r²SCAN+U predicts that KLaFeAmO6 (F-43m) has a cell volume (40 atoms) of 540.4 Å³.
r²SCAN predicts that In(SeO3)F (P21/m) has a cell volume of 180.5 Å³ and a number of atoms in the cell of 12.
r²SCAN+U+rVV10 gives O1-NiO2 (P-3m1) a cell volume (3 atoms) of 28.89 Å³.
LDA predicts that SbSeCl (P63mc) has a cell volume of 156.8 Å³ and a number of atoms in the cell of 6.
LDA gives Cd5Se2Te3 (R3m) a cell volume (hexagonal axes) of 932.3 Å³ and a number of formula units Z of 3.
r²SCAN gives Sc3V11C12 (P-1) a cell volume of 541.3 Å³ and a number of formula units Z of 2.
r²SCAN+U gives CaNiF5 (C2/c) a cell volume (28 atoms) of 381.9 Å³ and a volume per atom of 13.64 Å³.
PBEsol gives Ga6As5N (P31m) a cell volume (12 atoms) of 243.8 Å³.